DFT results

At the PBEsol+DMFT level, Sr2NiCuP2 in P-6m2 shows a Sommerfeld parameter γ of 5.430 mJ/(mol K²).

At the PBEsol+DMFT level, MoMnRuZn in F-43m shows a Sommerfeld parameter γ of 31.616 mJ/(mol K²).

At the PBEsol+DMFT level, hafnium titanium nitride (HfTiN) in P4/nmm (keeping the HfCrN lattice) shows a Sommerfeld parameter γ of 7.209 mJ/(mol K²).

At the PBEsol+DMFT level, Ir3Co4 intermetallic in Immm (under 9 GPa) shows a Sommerfeld parameter γ of 49.588 mJ/(mol K²).

At the PBEsol+DMFT level, Co7Ga intermetallic in Fm-3m shows a Sommerfeld parameter γ of 106.16 mJ/(mol K²).

At the PBEsol+DMFT level, Sc4Co2Au intermetallic in R-3m shows a Sommerfeld parameter γ of 8.827 mJ/(mol K²).

According to PBEsol+DMFT, the Co2CaSiP(100) surface in I4mm (film 3.8 angstroms in thickness) has a Sommerfeld parameter γ of 11.375 mJ/(mol K²).

According to PBEsol+DMFT, PdCo2Pt5Ni2 intermetallic in P2/m (-1% axial strain in the [100] direction) has a Sommerfeld parameter γ of 123.5 mJ/(mol K²).

According to PBEsol+DMFT, ScMo2Al4 intermetallic in I4/mmm has a Sommerfeld parameter γ of 9.121 mJ/(mol K²).

At the PBEsol+DMFT level, lanthanum rhodium aluminum silicide (La2Rh2AlSi) in P4mm shows a Sommerfeld parameter γ of 6.486 mJ/(mol K²).

According to PBEsol+DMFT, TaCoNiGa intermetallic in F-43m has a Sommerfeld parameter γ of 13.216 mJ/(mol K²).

According to PBEsol+DMFT, NaLaNiCuAs2 in P-6m2 (2 + 2 superlattice) has a Sommerfeld parameter γ of 5.430 mJ/(mol K²).

At the PBEsol+DMFT level, Y3LuCo4C4 in I-42m shows a Sommerfeld parameter γ of 76.92 mJ/(mol K²).

According to PBEsol+DMFT, AgRhPt2Al4 intermetallic in P4mm has a Sommerfeld parameter γ of 5.752 mJ/(mol K²).

According to PBEsol+DMFT, palladium tungsten selenide (Pd3WSe5) in R3 has a Sommerfeld parameter γ of 7.632 mJ/(mol K²).

According to PBEsol+DMFT, ordered Be2Zr0.5Ti0.5 in Immm has a Sommerfeld parameter γ of 4.062 mJ/(mol K²).